Computed values

At the r2SCAN+U level, BeCr2O4 (space group Pnma) (at 600 K) shows an a-axis lattice thermal conductivity of 16 W m⁻¹ K⁻¹, a b-axis lattice thermal conductivity of 20 W m⁻¹ K⁻¹ and a κ_lat (c axis) of 21 W m⁻¹ K⁻¹.